compound  symmetry  functional  result
Mg<sub>2</sub>Zn<sub>3</sub>SeS<sub>4</sub>  #119  GW (G₀W₀@r2SCAN)  calculated direct gap E<sub>g</sub>^dir 4.03 eV; spectral weight of the quasiparticle peak at the VBM 0.78; quasiparticle weight at the conduction band minimum 0.82; calculated band gap including spin-orbit coupling 4.00 eV; calculated smallest direct gap including spin–orbit coupling (SOC) 4.00 eV
sodium strontium neptunium telluride (NaSr<sub>2</sub>NpTe<sub>4</sub>)  #10  r2SCAN+rVV10  calculated direct gap E<sub>g</sub>^dir 1.01 eV; calculated band gap including spin-orbit coupling 0.79 eV
Sr3Ga2O6  R-3c  HSE06  calculated direct gap E<sub>g</sub>^dir 4.57 eV; calculated band gap including spin-orbit coupling 4.57 eV; mass density 4.65 g/cm³; energy above the convex hull of competing phases 20 meV/atom
CsKTe  P4/nmm  HSE06  calculated direct gap E<sub>g</sub>^dir 2.85 eV; calculated band gap including spin-orbit coupling 2.60 eV; calculated smallest direct gap including spin–orbit coupling (SOC) 2.60 eV